At the r2SCAN level, a (131)-oriented surface of Fe$_{2}$Ir (Cmcm) shows a work function φ of 4.94 eV.